Calculated properties

At the PET-OMat-S+D3(BJ) (machine-learned potential) level, MoW2Se3Te3 (space group Cm) shows a unit cell volume of 395.8 Å³ and a number of atoms in the cell of 18. At the r2SCAN+D4 level, RbMg4Bi3 (space group P4/mmm) shows a unit cell volume (8 atoms) of 259.0 Å³. According to Stillinger-Weber (force field), Hg4Zn2SeTe5 (space group Cm) has a unit cell volume of 738.4 Å³, a number of atoms in the cell of 24 and a volume per atom of 30.77 Å³. According to r2SCAN+D3(BJ), C6H8N2O3 (space group C2/c) has a unit cell volume of 1332 Å³ and a number of atoms in the cell of 152. At the r2SCAN+D3(BJ) level, TaHf2S4Se2 (space group Cm) shows a unit cell volume of 399.2 Å³ and a number of formula units Z of 2. At the r2SCAN+rVV10 level, RbAsF6 (space group R-3) shows a unit cell volume (hexagonal axes) of 343.4 Å³, a number of atoms in the cell of 24 and a volume per atom of 14.31 Å³. According to r2SCAN+rVV10, BaTm2O4 (space group Fd-3m) has a unit cell volume (Z = 8) of 931.8 Å³. According to r²SCAN, BaCoZn2Ge (space group P4/mmm) has a unit cell volume (Z = 1) of 103.3 Å³.